Calculated properties

Cd2HgSe3 (Cc); r2SCAN; shortest Hg nearest-neighbour distance 2.676 Å; longest Hg–X distance (X = first-shell neighbor) 2.680 Å